Calculations on trigonal sodium yttrium scandium sulfide (Na2YScS4) [No. 164] with PET-OMat-S (machine-learned potential) yield a mean atomic volume of 22.0 A^3/atom.